HfZrIr2Sb2 (space group Pm)
functional: r2SCAN
energy offset between the first and second valence bands: 0.00 eV

C2H5N4O3PZn (space group C2/c)
functional: r2SCAN+rVV10
energy offset between the first and second valence bands: 0.00 eV

AcCrO$_4$Br (space group No. 12)
functional: r2SCAN
energy offset between the first and second valence bands: 0.54 eV

NaC2O2 (space group P21/c)
functional: r2SCAN
energy offset between the first and second valence bands: 0.21 eV